{"formula": "CaMg2H6", "sg": "P-31m, trigonal", "xc": "r2SCAN, harmonic", "lowest Γ-point optical phonon frequency (r2SCAN, negative if imaginary) [cm^-1]": 168, "r2SCAN wavenumber of the highest optical mode at Γ excluding the non-analytical term [cm^-1]": 1367, "lowest phonon frequency at cell-doubling wave vectors from r2SCAN (negative values denote imaginary modes) [cm^-1]": 25, "r²SCAN minimum phonon frequency (negative if imaginary, otherwise set to 0) [cm^-1]": 0, "maximum phonon frequency (r2SCAN) [cm^-1]": 1367, "average phonon frequency (r2SCAN) [cm^-1]": 714}